We ran DFT (r2SCAN) on tetragonal BaFBr (P4/nmm, tetragonal) (keeping the SrFBr lattice) and found that its nearest-neighbor distance averaged over all atoms is 2.787 angstrom and its mean bond length between the Ba site and its 4 nearest neighbours is 2.574 angstrom.